BPtRe (space group R3̄m) by DFT (LDA) → depth of absorption at 30.4 nm by TDDFT 16.4 nm, depth of absorption at 58.4 nm by TDDFT 4.4 nm, reflectance at 30.4 nm by TDDFT 1.1 %, reflectance at 58.4 nm by TDDFT 35.6 %
Cl₆RaS (space group R3̄m) by DFT (LDA) → depth of absorption at 30.4 nm by TDDFT 191.6 nm, depth of absorption at 58.4 nm by TDDFT 8.1 nm, reflectance at 30.4 nm by TDDFT 0.41 %, reflectance at 58.4 nm by TDDFT 15.9 %, depth of absorption at 30.4 nm over that at 58.4 nm 23.8
Sr2Si5N8 (space group Pmn21) by DFT (r2SCAN) → depth of absorption at 30.4 nm by TDDFT 24.4 nm, depth of absorption at 58.4 nm by TDDFT 8.0 nm, reflectance at 30.4 nm by TDDFT 1.3 %, reflectance at 58.4 nm by TDDFT 11.5 %
rubidium magnesium chloride (RbMgCl₃) (space group P6₃/mmc) by DFT (LDA) → depth of absorption at 30.4 nm by TDDFT 104.0 nm, depth of absorption at 58.4 nm by TDDFT 9.7 nm, reflectance at 30.4 nm by TDDFT 0.40 %, reflectance at 58.4 nm by TDDFT 10.4 %, depth of absorption at 30.4 nm over that at 58.4 nm 10.7